We ran r²SCAN on CeAgAu [P-6m2] and found that its conventional cell volume (Z = 1) is 70.74 Å³ and its volume per atom is 23.58 Å³.